* Mn3 Mo1 N4 [P6₃/mmc]: r2SCAN meta-GGA magnetic moment per formula unit 0.00 μB
* InRuO4 [R-3m]: r2SCAN meta-GGA (remark: the magnetic order is undecided) net magnetic moment 1.00 μB/formula unit